First-principles data

PBEsol+DMFT run on palladium phosphide Pd2P (Fm-3m, No. 225) finished: electronic heat capacity coefficient γ = 4.488 mJ/(mol K²)
PBEsol+DMFT run on alpha-FeSi2 finished: electronic heat capacity coefficient γ = 2.547 mJ/(mol K²)
PBEsol+DMFT run on V2O (P-3m1) finished: electronic heat capacity coefficient γ = 6.879 mJ/(mol K²)
PBEsol+DMFT run on nickel indium carbide Ni6In2C (Fm-3m, No. 225) finished: electronic heat capacity coefficient γ = 20.187 mJ/(mol K²)
PBEsol+DMFT run on W-Mo-Cr compound WMo2Cr (F-43m, No. 216), (110) facet, 4.3 Å thick film finished: electronic heat capacity coefficient γ = 17.996 mJ/(mol K²)
PBEsol+DMFT run on V-Pt compound VPt (Pm-3m, No. 221) finished: electronic heat capacity coefficient γ = 30.50 mJ/(mol K²)
PBEsol+DMFT run on calcium chromium boride CaCr2B6 (Immm, No. 71) finished: electronic heat capacity coefficient γ = 10.764 mJ/(mol K²)
PBEsol+DMFT run on samarium nickel silicide SmNi2Si2 (I4/mmm, No. 139) finished: electronic heat capacity coefficient γ = 8.990 mJ/(mol K²)